Sc2C [Pnnm] | GGA-PBEsol | unit cell volume 98.82 Å³ | number of atoms in the cell 6
rhombohedral Cd4 Se2 Sn1 Te3 [R3m, no. 160] | r²SCAN | unit cell volume (hexagonal axes) 799.4 Å³ | number of formula units Z 3 | volume per atom 26.65 Å³
alpha-quartz GeO2 [P3121] | rigid-ion Morse (force field) | unit cell volume (9 atoms) 149.6 Å³ | volume per atom 16.62 Å³
hexagonal C2 Nb4 S1 Sn1 [P-6m2, no. 187] | r²SCAN | unit cell volume (Z = 1) 119.1 Å³ | volume per atom 14.89 Å³
tetragonal In6 Ir1 Mg2 Sc2 [P4/mmm, no. 123] | r²SCAN | unit cell volume 239.0 Å³ | number of atoms in the cell 11
orthorhombic Fe1 Ni4 Rh1 [Amm2, no. 38] | r²SCAN | unit cell volume (Z = 2) 136.7 Å³
trigonal Cu3 In5 Sn1 [P3m1, no. 156] | r²SCAN | unit cell volume 188.4 Å³ | number of formula units Z 1 | volume per atom 20.93 Å³
tetragonal N4 Ta1 Ti2 W1 [I4/mmm, no. 139] | MACE-MPA-0 (machine-learned potential) | unit cell volume 159.7 Å³ | number of atoms in the cell 16 | volume per atom 9.984 Å³
monoclinic Ag1 Ge1 P3 Si1 [Cm, no. 8] | PET-MAD-S 1.6 (machine-learned potential) | unit cell volume (Z = 2) 241.9 Å³
monoclinic C1 Ge8 Si3 [Pm, no. 6] | PBE+D3 | unit cell volume (Z = 1) 246.8 Å³
ZnNbF6 [Pnma] | r²SCAN+rVV10 | unit cell volume 365.8 Å³ | number of formula units Z 4 | volume per atom 11.43 Å³
orthorhombic Au2 P1 Rb1 S4 [I222, no. 23] | HSE | unit cell volume (16 atoms) 443.1 Å³ | volume per atom 27.69 Å³
La2Zr2O7 [Fd-3m] | r²SCAN | unit cell volume 1264 Å³ | number of atoms in the cell 88
hexagonal Mo1 S8 V2 W1 [P-6m2, no. 187] | rev-vdW-DF2 | unit cell volume (12 atoms) 209.8 Å³
trigonal Ba1 Ca1 O6 Sr4 [P3m1, no. 156] | HSE | unit cell volume 205.9 Å³ | number of formula units Z 1 | volume per atom 17.16 Å³
La2Mn3O9 [Cmmm] | r²SCAN | unit cell volume 321.7 Å³ | number of atoms in the cell 28 | volume per atom 11.49 Å³
KCaF3 [Pnma] | r²SCAN | unit cell volume (20 atoms) 331.0 Å³ | volume per atom 16.55 Å³
tetragonal Pd1 S1 Sr1 [I4_1md, no. 109] | r²SCAN | unit cell volume 259.0 Å³ | number of formula units Z 4
rhombohedral Na3 O4 P1 [R3c, no. 161] | r²SCAN | unit cell volume (hexagonal axes, 48 atoms) 602.9 Å³
tetragonal Bi1 Na1 O6 Pb2 [P4mm, no. 99] | GGA-PBEsol | unit cell volume (Z = 1) 157.6 Å³
trigonal C3 N3 Nb5 Ta1 [P3m1, no. 156] | r²SCAN | unit cell volume 134.2 Å³ | number of atoms in the cell 12
Hf2SnS4TeSe [Cm] | HSE06+D3(BJ) | unit cell volume 427.6 Å³ | number of atoms in the cell 18
orthorhombic Ba2 O6 Sn1 Ti1 [Amm2, no. 38] | SevenNet-0 (machine-learned potential) | unit cell volume (20 atoms) 283.3 Å³ | volume per atom 14.16 Å³
tetragonal Hf1 O8 Ti1 Zr2 [I-42m, no. 121] | r²SCAN+rVV10 | unit cell volume (24 atoms) 261.5 Å³
orthorhombic Al2 S3 [Cmc2_1, no. 36] | PET-OMat-S+D3(BJ) (machine-learned potential) | unit cell volume (20 atoms) 384.8 Å³
GeS [R3m] | r²SCAN+rVV10 | unit cell volume (hexagonal axes, Z = 3) 123.3 Å³
cubic O12 Sb4 Sr3 [Im-3m, no. 229] | r²SCAN | unit cell volume 534.7 Å³ | number of formula units Z 2 | volume per atom 14.07 Å³
orthorhombic Au2 Pb1 Se4 Si1 [I222, no. 23] | r²SCAN | unit cell volume 435.4 Å³ | number of formula units Z 2 | volume per atom 27.21 Å³
orthorhombic Mg2 Pb1 Te4 Zn1 [Pmm2, no. 25] | r²SCAN | unit cell volume (Z = 1) 281.8 Å³
rhombohedral Cd1 In2 O6 Zn2 [R3m, no. 160] | GGA-PBEsol | unit cell volume (hexagonal axes) 445.4 Å³ | number of formula units Z 3
trigonal S3 Se7 Sn2 Ti3 [P3m1, no. 156] | rev-vdW-DF2 | unit cell volume (15 atoms) 342.1 Å³
CuAu-type CuInTe2 | PET-OMAD-S (machine-learned potential) | unit cell volume 119.1 Å³ | number of formula units Z 1 | volume per atom 29.77 Å³